DFT results

| compound | space group | method | bulk modulus B0 [GPa] |
|---|---|---|---|
| YVMnSi2 | I-4m2 | DFT-r2SCAN | 102 |
| C17H22N2O2 | P1 | r2SCAN+rVV10 | 16 |